- tetragonal Nb2TaCN2 in I4mm, no. 107: r2SCAN meta-GGA unit-cell volume 131.6 Å³, number of atoms in the cell 12
- trigonal sodium technetium fluoride (Na2TcF6) in P-3m1, no. 164: r2SCAN meta-GGA conventional cell volume 115.3 Å³, number of formula units Z 1
- Ru2CoNiSi8 in P4mm: PET-OMat-S (machine-learned potential) unit cell volume 169.6 Å³, number of atoms in the cell 12
- orthorhombic Cu4Bi4Hf2O8Se3S in Amm2, no. 38: DFT (PBEsol) cell volume V (44 atoms) 652.0 Å³
- ferroelectric orthorhombic HfO2: SevenNet-0 (machine-learned potential) volume of the unit cell 134.9 Å³, number of formula units Z 4, volume per atom 11.24 Å³
- tetragonal Sc4As2PSe in P4/mmm, no. 123: DFT-LDA volume of the unit cell (8 atoms) 150.4 Å³
- GaAlAsSb in P3m1: PET-OMat-S (machine-learned potential) cell volume 106.8 Å³, number of formula units Z 1
- hexagonal B4N3P in P-6m2, no. 187: DFT-LDA unit cell volume (Z = 1) 82.93 Å³, volume per atom 10.37 Å³